- ordered RbMg0.5Hg0.5I3 [P1, #1]: r2SCAN+rVV10 EFG Vzz (Mg) -1.59 ×10²¹ V/m², Mg quadrupolar asymmetry parameter ηQ 0.95, Mg quadrupolar coupling magnitude 7.65 MHz, max. NQR freq. (Mg) 2.04 MHz
- Ba2Pd6AuSb [C2/m, #12]: DFT (r2SCAN) interband ε2 at 0.5 eV 39, interband ε2 at 0.75 eV 25, interband ε2 at 1 eV 23, interband ε2 at 1.25 eV 22, interband ε2 at 1.5 eV 22, interband ε2 at 2 eV 19
- Rb2TlAlSb2 [Ibam, #72]: r2SCAN+rVV10 energy separation ΔE to the next valence band 0.31 eV
- Na3InPa2Te6 [C2/m, #12]: r2SCAN+rVV10 E above hull 56 meV/atom, cohesive energy 3.88 eV/atom, ρ 5.93 g/cm3, heat of formation with spin-orbit effects included -0.978 eV/atom